Computed values

At the PBEsol on HSE06 bands level, valence-band holes in rutile magnesium difluoride (No. 136) (remark: At their thermal speed the carriers would travel less than 0.5 nm between collisions, so transport in bands, which the calculation assumes, doesn't hold) shows a highest phonon energy ħω_max of 77 meV.
At the r2SCAN level, rhombohedral nickel subsulphide (No. 155) shows a highest phonon energy ħω_max of 46 meV.